Computed values

Within DFT (r2SCAN), IrLaSb₂ (P4/nmm) (remark: without LO-TO splitting) is found to have an ω_max(Γ) of 181 cm⁻¹.
Within DFT (r2SCAN), Mg₅N₈Ta₂Zr (P1̄) (remark: without LO-TO splitting) is found to have an ω_max(Γ) of 768 cm⁻¹.